- HgNi2Br6 [P-31m, no. 162]: r2SCAN+U+rVV10 effective mass of electrons in the (001) plane 15 m0, electron effective mass along the c axis 50 m0
- CuMnIrO6 [C2/c]: r2SCAN+U electron effective mass along a direction 23° from [10−1] 1.0 m0, effective electron mass in the b direction 3.9 m0, electron effective mass along a direction 8° from [101] 7.4 m0
- Sr2MgP2 [Ibam]: r2SCAN+rVV10 electron effective mass along the c axis 0.28 m0, effective electron mass in the b direction 0.44 m0, electron effective mass along [100] 0.91 m0
- NH4SnBr3 [R3, no. 146]: r2SCAN+rVV10 effective mass of electrons in the (001) plane 0.59 m0, electron effective mass along the c axis 0.34 m0
- Sr3Th2HfP6 [C2/m]: r2SCAN+rVV10 electron effective mass along a direction 12° from [10−1] 0.30 m0, effective electron mass m*_e (⊥ to that direction) 0.25 m0
- CuMgTi(PO4)3 [R3c]: r2SCAN meta-GGA effective mass of electrons in the (001) plane 12 m0, electron effective mass along the c axis 18 m0
- Li4SrSb2 [R-3m]: r2SCAN meta-GGA effective mass of electrons in the (001) plane 0.51 m0, electron effective mass along the c axis 0.28 m0
- Ra3VO5 [I4/mcm, no. 140]: r2SCAN+U effective mass of electrons in the (001) plane 5.5 m0, electron effective mass along the c axis 7.6 m0
- Zn4MnO5 [Cm, no. 8]: r2SCAN+U electron effective mass along a direction 16° from [101] 0.22 m0, effective electron mass m*_e (⊥ to that direction) 0.23 m0
- C20H11F2NO2 [P-1, no. 2]: r2SCAN+rVV10 electron effective mass at 2° from the b axis 7.2 m0
- NaNi2(SeO4)2(OH)·H2O [Cm]: r2SCAN+U electron effective mass along a direction 10° from [10−1] 0.57 m0, effective electron mass in the b direction 0.61 m0, [101]-direction electron mass 0.65 m0
- Nd2MgIrO6 [P21/c]: r2SCAN meta-GGA effective electron mass in the b direction 4.8 m0, electron effective mass at 20° from c* 10 m0, electron effective mass along a direction 15° from [10−1] 28 m0
- K2Os3WO12 [Cm]: r2SCAN meta-GGA electron effective mass along [100] 1.9 m0, effective electron mass in the b direction 3.4 m0
- MgNi4O5(O2)2 [P2/c, no. 13]: r2SCAN+U m_e* (7° from [100]) 0.85 m0, electron effective mass at 7° from c* 1.8 m0, effective electron mass in the b direction 19 m0
- C9H7CrNO3 [P-1, no. 2]: r2SCAN+rVV10 electron effective mass along a direction 21° from [10−1] 3.5 m0, electron effective mass along a direction 4° from [101] 10 m0
- Cs3Ca2Br7 [I4/mmm, no. 139]: r2SCAN+rVV10 effective mass of electrons in the (001) plane 0.39 m0, electron effective mass along the c axis 0.45 m0
- Ba6AsN2Br3 [C2/m, no. 12]: r2SCAN+rVV10 electron effective mass along a direction 13° from [10−1] 0.59 m0, electron effective mass along a direction 7° from [101] 0.71 m0, effective electron mass in the b direction 0.83 m0
- Ca2AlVO6 [C2/m]: r2SCAN meta-GGA effective electron mass in the b direction 1.2 m0, electron effective mass along the c axis 1.4 m0, electron effective mass perpendicular to the bc plane 3.5 m0
- Sr2CuO2F [R-3m, no. 166]: r2SCAN meta-GGA effective mass of electrons in the (001) plane 1.1 m0, electron effective mass along the c axis 0.60 m0
- C14H13N3O6 [P21, no. 4]: r2SCAN+rVV10 effective electron mass in the b direction 10 m0, electron effective mass along [100] 24 m0
- C14H12Cl2Te2 [C2/c, no. 15]: r2SCAN+rVV10 electron effective mass along the c axis 1.3 m0, effective electron mass in the b direction 5.2 m0, electron effective mass perpendicular to the bc plane 19 m0
- Y4TiSi2O9F6 [Cmcm, no. 63]: r2SCAN meta-GGA electron effective mass along the c axis 1.4 m0
- C26H10F2N4S2 [P-1, no. 2]: r2SCAN+rVV10 m_e* (6° from a*) 0.80 m0, electron effective mass along a direction 6° from [01−1] 2.3 m0, electron effective mass along a direction 7° from [011] 27 m0
- NdTeO3Br [P4/nmm, no. 129]: r2SCAN+rVV10 effective mass of electrons in the (001) plane 0.16 m0
- RbAuI6 [P-1]: r2SCAN+rVV10 electron effective mass along a direction 5° from [10−1] 0.53 m0, electron effective mass at 9° from the b axis 0.81 m0, electron effective mass along a direction 24° from [111] 8.2 m0
- C14H14N4O4Zn [Cc, no. 9]: r2SCAN+rVV10 electron effective mass along a direction 9° from [001] 1.4 m0, m_e* (9° from a*) 3.2 m0, effective electron mass in the b direction 4.1 m0
- Fr4HfS4 [I-42m, no. 121]: r2SCAN+rVV10 effective mass of electrons in the (001) plane 0.38 m0, electron effective mass along the c axis 0.41 m0
- CsAlH4 [Pnma]: r2SCAN meta-GGA effective electron mass in the b direction 1.0 m0, electron effective mass along [100] 1.2 m0, electron effective mass along the c axis 1.2 m0
- Rb2LiPuBr6 [P21/c, no. 14]: r2SCAN+rVV10 effective electron mass in the b direction 22 m0, m_e* (21° from a*) 30 m0
- C18H28Br2 [P-1, no. 2]: r2SCAN+rVV10 electron effective mass along a direction 13° from [001] 2.9 m0, electron effective mass along a direction 16° from [1−10] 5.3 m0, m_e* at 20° from the (010) plane normal 8.7 m0
- C8H12N2O5 [P-1, no. 2]: r2SCAN+rVV10 m_e* (4° from [100]) 17 m0, electron effective mass along a direction 5° from [01−1] 27 m0
- Mn2SnF6 [P-31m, no. 162]: r2SCAN+U effective mass of electrons in the (001) plane 0.78 m0, electron effective mass along the c axis 0.67 m0